1L tin selenide/silver(110) interface; r2SCAN+rVV10 with HSE06 band edges (remark: this method failed a lab check: a barrier's change between two contacts, against spectra); φ_Bn: 0.598 eV; φ_Bp: 0.947 eV
U2RuC2 [I4/mmm, no. 139]; r²SCAN; mean energy of the filled carbon 2p states measured from the Fermi level: -2.89 eV
KMn(SO4)2 [P-1, no. 2]; r2SCAN + SOC; magnetic anisotropy constant K: 0.67 MJ/m³; MAE: 0.68 meV per magnetic atom; μ₀H_K: 5.9 T; hardness parameter κ: 3.22; theoretical maximum energy product: 16 kJ/m³; spin magnetisation: 0.28 T
CuFeAtO6 [P42nm, no. 102]; r2SCAN+U; mean net atomic charge of Cu from Bader analysis: 1.46 e; mean net atomic charge of Fe from Bader analysis: 1.98 e; mean net atomic charge of At from Bader analysis: 3.04 e; mean net atomic charge of O from Bader analysis: -1.08 e
PrCoGa [Pnma]; r²SCAN; formation energy per atom: -0.37 eV atom⁻¹
Mg6Rh5Sn [Immm, no. 71]; r²SCAN; ε_1 at 633 nm: -12; imaginary part of the dielectric constant at a wavelength of 633 nm: 17
Ni3Sb2 [Ibam, no. 72], +2% biaxial strain in the (001) plane; LDA; mean density of states in a window of roughly ±0.2 eV centred on E_F: 0.458 states/eV per atom
CaWON2 [P1]; r²SCAN (remark: signs depend on the cell's orientation); e11: -1.28 C m⁻²; e12: 0.74 C m⁻²; e13: 0.25 C m⁻²; e14: -0.74 C m⁻²; e15: -2.82 C m⁻²; e16: -0.99 C m⁻²